First-principles data

Formula, Space group, Method, Maximum static SHG coefficient for parallel polarizations [pm/V], Powder-averaged static SHG coefficient [pm/V]
KLaSi(CN2)4, P2_12_12, "r²SCAN, static, by perturbation theory", 1.23, 0.904